First-principles data

At the PET-OMat-S (machine-learned potential) level, tetragonal Ga₂AlP₂Sb in I4̄m2, #119 shows a G_VRH of 37.41 GPa, an E_VRH of 93.97 GPa, a C11 of 122.3 GPa, a C12 of 25.02 GPa, a C13 of 47.01 GPa and a C33 of 95.29 GPa.
According to GGA-PBEsol, trigonal GeSi₃ in P3m1, #156 (-1% strain applied along the [0001] axis) has a G_VRH of 59.05 GPa, an E_VRH of 145.4 GPa, a C11 of 178.9 GPa, a C12 of 51.55 GPa and a C13 of 36.04 GPa.